- L12 PdAu3 in Pm-3m: DFT (PBEsol) unit-cell volume (4 atoms) 65.35 Å³
- Ru2NiAl3 in P4/mmm: MS-PBEl cell volume V (6 atoms) 77.42 Å³, volume per atom 12.90 Å³
- trigonal BaSi2 in P-3m1: PET-OMat-S (machine-learned potential) unit cell volume (Z = 1) 77.22 Å³
- HfIr3 in Pm-3m: DFT (PBEsol) cell volume V 60.39 Å³, number of atoms in the cell 4
- NbPt3S6Se2 in P2/m: PBE+D3(BJ) volume of the conventional unit cell 224.5 Å³, number of formula units Z 1
- Sm2Fe5Co12C in C2/m: r2SCAN meta-GGA volume of the conventional unit cell (Z = 2) 510.4 Å³
- Y4Co9Ni4Cu4Al3 in P6/mmm: r2SCAN meta-GGA unit-cell volume (24 atoms) 343.4 Å³
- Mg4Cl3FAt4 in I-42m: DFT-LDA unit-cell volume (Z = 2) 628.6 Å³
- ZrNb3C2P2 in P3m1: r2SCAN meta-GGA unit cell volume (Z = 1) 112.9 Å³, volume per atom 14.12 Å³
- Pt12SiGe3 in P-42m: HSE06 hybrid DFT volume of the conventional unit cell (16 atoms) 240.0 Å³
- Mg5Y3 in I4/mmm: vdW-DF2 conventional cell volume (16 atoms) 423.1 Å³
- Hg3MgS4 in Amm2: PET-OMAD-S (machine-learned potential) unit cell volume 393.2 Å³, number of formula units Z 2, volume per atom 24.57 Å³
- Zr2TiSn in P4/mmm: SevenNet-l3i5 (machine-learned potential) unit-cell volume (4 atoms) 84.35 Å³
- Ba2Tl3Ga in P3m1: r2SCAN meta-GGA cell volume (6 atoms) 197.0 Å³
- CeSn3 in Pm-3m: r2SCAN, at 300 K with vibrations cell volume (Z = 1) 108.1 Å³
- MgHg2Zn3Te6 in P3m1: optPBE-vdW cell volume (12 atoms) 398.1 Å³
- Sr2MgPuS5 in Cmc21: r2SCAN meta-GGA cell volume V 878.8 Å³, number of atoms in the cell 36
- Ba2ZnP2 in Ibam: HSE06 hybrid DFT cell volume V 572.2 Å³, number of atoms in the cell 20
- Zn2AsN3 in Imm2: r2SCAN meta-GGA unit-cell volume 137.6 Å³, number of atoms in the cell 12, volume per atom 11.47 Å³
- Ni2GeSb in Pmma: r2SCAN meta-GGA volume of the unit cell 246.4 Å³, number of formula units Z 4
- ZnVO3 in C2/c: r2SCAN+U unit-cell volume 431.6 Å³, number of atoms in the cell 40
- Sr5PtIn2 in Pbam: r2SCAN meta-GGA unit cell volume 603.8 Å³, number of atoms in the cell 16
- LaP5 in P21/m: r2SCAN meta-GGA cell volume 525.8 Å³, number of formula units Z 4, volume per atom 21.91 Å³
- Al3P2As in I-4m2: DFT (PBEsol) cell volume (12 atoms) 255.1 Å³